GaPtV6 [#200] was studied in HISS+SOC, where its unit cell volume (Z = 1) equals 106.0 Å³.